Simulation summary

According to r2SCAN meta-GGA, Sr₄BaSi₂Se₄ (P2₁/m) has a calculated density of 4.18 g/cm³, an energy above the lowest-energy combination of other phases of 40 meV atom⁻¹ and a cohesive energy of 4.42 eV per atom.
At the r2SCAN meta-GGA level, silver β-alumina (Al₁₁AgO₁₇) shows a calculated density of 3.67 g/cm³, an energy above the lowest-energy combination of other phases of 44 meV atom⁻¹ and a cohesive energy of 6.24 eV per atom.
At the r2SCAN meta-GGA level, BaLa3As3S (P4/mmm) shows a calculated density of 5.52 g/cm³, an energy above the lowest-energy combination of other phases of 114 meV atom⁻¹, a cohesive energy of 5.05 eV per atom and a density of states at the Fermi level of 0.04 per eV per atom.
At the r2SCAN meta-GGA level, Al₅BNP₃As₂ (Pm) shows a calculated density of 3.147 g/cm³, an average nearest-neighbor distance of 2.125 Å, a lattice parameter along the a axis of 6.447 Å, a length of lattice vector b of 3.674 Å, a unit cell dimension c of 8.965 Å and a β (conventional cell) of 90.14 °.
At the r2SCAN meta-GGA level, Ti₆BAs₂ (P6̄2m) shows a calculated density of 5.59 g/cm³, an energy above the lowest-energy combination of other phases of -45 meV atom⁻¹, a cohesive energy of 5.33 eV per atom and a density of states at the Fermi level of 0.35 per eV per atom.
At the r2SCAN+rVV10 level, amorphous Hf₀.₅₈Y₀.₃₃Si₀.₀₉O₁.₂₈₉N₀.₃₆₄ (remark: a learned potential made the glass) shows a mass density (ρ) of 7.71 g/cm³.
At the r2SCAN+rVV10 level, amorphous Si₀.₅La₀.₃₁Zr₀.₁₉O₀.₉₄₂N₀.₆₀₂ (remark: a learned potential made the glass) shows a mass density (ρ) of 4.63 g/cm³.
According to r2SCAN meta-GGA, amorphous Fe₅₁Ge₄₉ (remark: a learned potential made the glass; some cells are partly ordered) has a mass density (ρ) of 7.40 g/cm³.
According to r2SCAN+U, VOF2 (Cc) has a calculated density of 3.46 g/cm³ and an energy above the lowest-energy combination of other phases of 30 meV atom⁻¹. In experiments on VOF2 (phase not stated), the density is 3.396 g/cm³ (293 K, pycnometry).
At the r2SCAN+rVV10 level, amorphous (HfO₂)₀.₄₈₅(SiO₂)₀.₃₂(SrO)₀.₁₆₅(Al₂O₃)₀.₀₃₁ (remark: a learned potential made the glass) shows a mass density (ρ) of 5.903 g/cm³, a Young's modulus of 95.577 GPa, an average cation coordination number of 5.561, an average nearest-neighbor bond length of 2.087 Å and a ΔE_f of -3.416 eV per atom.
At the r2SCAN meta-GGA level, Zr₂HfN₄ (I4̄2d) shows a calculated density of 8.99 g/cm³, an energy above the lowest-energy combination of other phases of 72 meV atom⁻¹ and a cohesive energy of 7.03 eV per atom.
At the r2SCAN meta-GGA level, MoW₁₆Sc₁₅N₄₈ (P1) shows a calculated density of 7.86 g/cm³ and a cohesive energy of 6.34 eV per atom.